Simulation summary

| formula | space group | functional | remark | result |
|---|---|---|---|---|
| Sc2Fe3Ru | R-3m | r2SCAN | - | bare intraband plasma frequency ħω_p 3.36 eV; lowest of the three principal unscreened plasma energies 3.06 eV; lowest volume plasmon energy Ep 9.35 eV; localized surface plasmon resonance quality factor −ε1/ε2 at 633 nm 0.27; solar absorptance αs (opaque) 40 %; daylight transmission at 10 nm thickness 21 % |
| 4H-BaCrO3 | P63/mmc, No. 194 | HSE06 | - | largest sphere-integrated Cr moment magnitude 1.73 Bohr magnetons |
| Ta2IrAl3 | P63/mmc, No. 194 | rev-vdW-DF2 | - | calculated band gap 0.0 eV |
| TiTeS2 | Pmn21, No. 31 | HSE06+D3(BJ) | - | calculated band gap 0.5 eV |
| Sr2Nb2O5 | I4/mmm, No. 139 | r2SCAN | the magnetic order is undecided | maximum magnetic moment on an individual atom 0.05 Bohr magnetons; μ_0M_s 0.01 T; spin polarization ratio at the Fermi energy (absolute value) 19 %; min(E_non-FM) − EFM 1 meV per magnetic atom |
| NiMnF6 | R-3 | r2SCAN+U | - | energy above hull (E_hull) 0.0 meV/atom; calculated density 4.12 g/cc |
| double perovskite La2MnCrO6 | - | r2SCAN+U | - | energy above hull (E_hull) 26 meV/atom; calculated density 6.64 g/cc |
| La15GdO24 | C2, No. 5 | r2SCAN and HSE06 | - | largest longitudinal piezoelectric stress constant 0.07 C/m²; maximum longitudinal piezoelectric strain coefficient 0.4 pC/N; largest piezoelectric shear constant d 0.7 pC/N; absolute value of the hydrostatic piezoelectric charge coefficient 0.5 pC/N; maximum longitudinal piezoelectric voltage coefficient g33* 2.7 mV m/N; maximum thickness-mode electromechanical coupling coefficient k_t² 0.0 % |